{"compound": "Sr3(BO3)2", "space_group": "Pnnm", "method": "r2SCAN", "distance to the next valence band [eV]": 0.00}
{"compound": "Tl3La2TmS6", "space_group": "C2/m, no. 12", "method": "r2SCAN+rVV10 shifted to the HSE06 gap", "refractive index at long wavelengths": 2.55, "electronic permittivity": 6.50, "refractive index at 589 nm": 2.73, "birefringence at long wavelengths": 0.034, "birefringence at 589 nm": 0.044, "onset of direct absorption at 1 per μm [eV]": 3.23}
{"compound": "Zr2TiO6", "space_group": "P4_2/mnm, no. 136", "method": "r2SCAN", "band edge's slope at 300 K (conduction edge at a fixed lattice) [meV/K]": -0.03, "band edge's zero point shift (conduction edge at a fixed lattice) [meV]": -312, "band edge's shift at 300 K (conduction edge at a fixed lattice) [meV]": -306}
{"compound": "chlorotrifluoromethane", "space_group": "Cmc2_1, no. 36", "system": "at 1 gigapascals", "method": "r2SCAN+D3(BJ)", "volume [Å³/atom]": 14}
{"compound": "Nb2CSTe", "space_group": "Cm, no. 8", "method": "vdW-DF2", "volume [Å³/atom]": 20}
{"compound": "Sc2InGa2N5", "space_group": "P1", "method": "RPA@r2SCAN", "remark": "doubtful: it includes the strain energy of another functional's geometry", "energy relative to the C2/m order [meV/atom]": 1.736}
{"compound": "KSrNb2O6F", "space_group": "Immm, no. 71", "method": "r2SCAN", "vibrational free energy (50 K) [meV/atom]": 59, "vibrational free energy (100 K) [meV/atom]": 57, "vibrational free energy (200 K) [meV/atom]": 45, "vibrational free energy (298 K) [meV/atom]": 25, "vibrational free energy (600 K) [meV/atom]": -74, "vibrational free energy (1000 K) [meV/atom]": -261}
{"compound": "Li2TaO3", "space_group": "C2/m, no. 12", "system": "p-type carriers", "method": "HSE06 + SOC", "highest power factor over relaxation time (300 K) [×10¹⁰ W/(m K² s)]": 7.7, "highest power factor over relaxation time (600 K) [×10¹⁰ W/(m K² s)]": 21, "highest power factor over relaxation time (900 K) [×10¹⁰ W/(m K² s)]": 32}